DFT results

## Li₂CsSb in No. 164
r2SCAN+rVV10, harmonic, at constant volume results
isochoric heat capacity at 298 K from r2SCAN harmonic lattice dynamics: 92.4 J/(mol K)

## Cu₂SrBSe₄ in No. 121
r²SCAN results
ΔE_hull: 43 meV atom⁻¹
cohesive energy: 3.96 eV per atom
D(EF): 0.52 per eV per atom
unrenormalized Sommerfeld coefficient γ0: 9.76 mJ/(mol K²)
ρ_calc: 5.52 g cm⁻³